First-principles data

stishovite (SiO2) (P42/mnm) by rigid-ion Morse (force field) => unit cell volume (Z = 2) 50.12 Å³
Rb3NbS4 (I-43m) by r2SCAN+rVV10 => cell volume V 505.8 Å³, number of formula units Z 2, volume per atom 31.61 Å³
spinel CdFe2O4 (Fd-3m) by PBE0 => cell volume 660.8 Å³, number of atoms in the cell 56
SrSiSb (R3) by DFT (PBEsol) => volume of the unit cell (hexagonal axes, 36 atoms) 1047 Å³